Calculated properties

r2SCAN+rVV10 predicts that BiSbTe in No. 62 has a G of 18.4 GPa, a Young's modulus (Y) of 45.5 GPa, a Poisson ratio (ν) of 0.23, a ρ of 7.67 g/cm^3, a bulk modulus of 26.5 GPa and a universal elastic anisotropy index of 0.76.